r2SCAN predicts that Pt2Pd3Mg (P2_1/m) has a hyperbolic bandwidth of 0.00 eV and an average imaginary part of the interband relative permittivity (800–2500 nm) of 53.
r2SCAN predicts that SnPdMg2 (P4/mmm) has a hyperbolic bandwidth of 0.00 eV and an average imaginary part of the interband relative permittivity (800–2500 nm) of 41.
r2SCAN predicts that RhMn3V4 (P4/mmm) has a hyperbolic bandwidth of 0.00 eV and an average imaginary part of the interband relative permittivity (800–2500 nm) of 40.
r2SCAN gives Zn2Cu3Sr (Cmcm) a hyperbolic bandwidth of 0.00 eV and an average imaginary part of the interband relative permittivity (800–2500 nm) of 46.